{"compound": "KNaPb2Br6", "space_group": "R3", "method": "PBEsol", "directionally averaged hole effective mass (harmonic mean) [m₀]": 0.520, "G_VRH [GPa]": 5.35, "modulus of elasticity (Hill average) [GPa]": 14.73, "elastic constant C11 [GPa]": 26.90, "elastic constant C12 [GPa]": 17.41}
{"compound": "Ca2Mg2TaNbN6", "space_group": "C2", "system": "SL with (m, n) = (1, 1)", "method": "r2SCAN", "directionally averaged hole effective mass (harmonic mean) [m₀]": 0.602}
{"compound": "Rb4Au2O", "space_group": "C2/m", "method": "r2SCAN+D3(BJ)", "remark": "doubtful", "directionally averaged hole effective mass (harmonic mean) [m₀]": 6.659}
{"compound": "YAlF6", "space_group": "Fm-3m", "method": "r2SCAN", "remark": "doubtful", "directionally averaged hole effective mass (harmonic mean) [m₀]": 3.826}
{"compound": "Cd5SSe4", "space_group": "I-4m2", "method": "PBEsol", "directionally averaged hole effective mass (harmonic mean) [m₀]": 0.157, "G_VRH [GPa]": 15.82, "modulus of elasticity (Hill average) [GPa]": 43.22, "elastic constant C11 [GPa]": 80.58, "elastic constant C12 [GPa]": 33.78}
{"compound": "C2H6Hg", "space_group": "P2_1/c", "system": "under 0.5 GPa pressure", "method": "rVV10", "remark": "doubtful", "directionally averaged hole effective mass (harmonic mean) [m₀]": 2.068}
{"compound": "LuTaN2O", "space_group": "Fmm2", "method": "PBEsol", "remark": "doubtful", "directionally averaged hole effective mass (harmonic mean) [m₀]": 0.496}
{"compound": "Mg3Ga3Si2SbO14", "space_group": "P321", "method": "r2SCAN", "remark": "doubtful", "directionally averaged hole effective mass (harmonic mean) [m₀]": 3.254}
{"compound": "MgCdZnS3", "space_group": "P3m1", "method": "rVV10", "directionally averaged hole effective mass (harmonic mean) [m₀]": 0.443}
{"compound": "TlNO2", "space_group": "P3121", "system": "+2.4% biaxial strain in the (0001) plane", "method": "HSE06", "remark": "doubtful", "directionally averaged hole effective mass (harmonic mean) [m₀]": 2.437}
{"compound": "Cs2Na2NiPdSe4", "space_group": "Pmm2", "method": "PBEsol", "directionally averaged hole effective mass (harmonic mean) [m₀]": 1.605}
{"compound": "Au3VS3Se", "space_group": "R3m", "method": "r2SCAN", "directionally averaged hole effective mass (harmonic mean) [m₀]": 0.495}
{"compound": "K4CdBi2", "space_group": "R-3m", "method": "r2SCAN", "remark": "doubtful", "directionally averaged hole effective mass (harmonic mean) [m₀]": 1.365}
{"compound": "Zn2SiO4", "space_group": "I-42m", "method": "PBEsol", "directionally averaged hole effective mass (harmonic mean) [m₀]": 1.760, "G_VRH [GPa]": 35.53, "modulus of elasticity (Hill average) [GPa]": 96.09, "elastic constant C11 [GPa]": 138.8, "elastic constant C12 [GPa]": 87.82}
{"compound": "SrPbS2", "space_group": "P4/mmm", "method": "MS1", "directionally averaged hole effective mass (harmonic mean) [m₀]": 0.157}
{"compound": "KAg2AsCl6", "space_group": "R-3", "method": "r2SCAN", "remark": "doubtful", "directionally averaged hole effective mass (harmonic mean) [m₀]": 2.775}
{"compound": "Rb2Ca2SbBi", "space_group": "P4mm", "method": "HSE06", "remark": "doubtful", "directionally averaged hole effective mass (harmonic mean) [m₀]": 2.187}
{"compound": "Mg3Zn3S4Te2", "space_group": "P3m1", "method": "TASK", "directionally averaged hole effective mass (harmonic mean) [m₀]": 0.490}
{"compound": "Cd4MgHgSe5Te", "space_group": "Cm", "method": "WC", "directionally averaged hole effective mass (harmonic mean) [m₀]": 0.121}
{"compound": "C15H30InN3O3S3", "space_group": "P-1", "system": "under 1.5 GPa pressure", "method": "LDA", "remark": "doubtful", "directionally averaged hole effective mass (harmonic mean) [m₀]": 4.978}
{"compound": "CaSnCl4", "space_group": "C2/m", "method": "rev-vdW-DF2", "remark": "doubtful", "directionally averaged hole effective mass (harmonic mean) [m₀]": 1.102}
{"compound": "LiZrRuP", "space_group": "F-43m", "method": "TASK", "directionally averaged hole effective mass (harmonic mean) [m₀]": 0.619}
{"compound": "PdTl2Br5Cl", "space_group": "I4mm", "method": "mTASK", "remark": "doubtful", "directionally averaged hole effective mass (harmonic mean) [m₀]": 1.338}
{"compound": "HfZrGe2O8", "space_group": "I-4", "method": "BEEF-vdW", "remark": "doubtful", "directionally averaged hole effective mass (harmonic mean) [m₀]": 1.578}
{"compound": "PtS", "space_group": "P4_2/mmc", "method": "PBEsol", "remark": "doubtful", "directionally averaged hole effective mass (harmonic mean) [m₀]": 0.331}
{"compound": "LiCuAlGaSe4", "space_group": "I-4", "method": "PBEsol+U", "remark": "doubtful", "directionally averaged hole effective mass (harmonic mean) [m₀]": 0.404}
{"compound": "BaLaNO", "space_group": "Pca2_1", "method": "optB88-vdW", "directionally averaged hole effective mass (harmonic mean) [m₀]": 1.646}
{"compound": "B2AsP", "space_group": "Pmc21", "method": "r2SCAN", "directionally averaged hole effective mass (harmonic mean) [m₀]": 0.309}
{"compound": "La2ZnO4", "space_group": "I4/mmm", "method": "r2SCAN", "directionally averaged hole effective mass (harmonic mean) [m₀]": 0.732}
{"compound": "Ba4SrTe5", "space_group": "R-3m", "method": "MS-PBEl", "directionally averaged hole effective mass (harmonic mean) [m₀]": 0.443}
{"compound": "MnCoAl4O8", "space_group": "F-43m", "method": "r2SCAN", "remark": "not the ground state; doubtful", "directionally averaged hole effective mass (harmonic mean) [m₀]": 1.834}
{"compound": "Fr2NaGaF6", "space_group": "Fm-3m", "method": "LDA+SOC", "directionally averaged hole effective mass (harmonic mean) [m₀]": 1.725, "G_VRH [GPa]": 19.10, "modulus of elasticity (Hill average) [GPa]": 50.79, "elastic constant C11 [GPa]": 64.36, "elastic constant C12 [GPa]": 42.32}